Within MACE-MPA-0 (machine-learned potential), Au3PS4 [Pmn21] (remark: doubtful: it relaxed to a cell whose proportions differ from the given one's by over 8%) is found to have a unit cell volume (16 atoms) of 457.6 Å³.

La2FeRu2 [Immm] was studied in r²SCAN, where its unit cell volume equals 211.8 Å³, its number of atoms in the cell equals 10 and its volume per atom equals 21.18 Å³.

Sc₂Ge₃S₃Te₃ [R3m, No. 160] was studied in rVV10, where its unit-cell volume (hexagonal axes, Z = 3) equals 857.9 Å³.

Within r2SCAN+U, Ni7O8 [Cmmm] is found to have a volume of the conventional unit cell of 285.0 Å³, a number of formula units Z of 2 and a volume per atom of 9.500 Å³.

Ca₂MgTeO₆ [P-1, No. 2] was studied in HSE, where its volume of the unit cell equals 260.2 Å³ and its number of formula units Z equals 2.

YbIn2S4 [Cccm] was studied in r²SCAN, where its unit cell volume (28 atoms) equals 668.6 Å³.

CsPd₂F₅ [Imma, No. 74] was studied in GGA-PBE, where its unit cell volume equals 587.6 Å³, its number of atoms in the cell equals 32 and its volume per atom equals 18.36 Å³.

Within EAM (force field), AgCu4Al5 [Cm] (remark: doubtful: it relaxed to a cell whose proportions differ from the given one's by over 8%) is found to have a unit cell volume of 316.0 Å³ and a number of formula units Z of 2.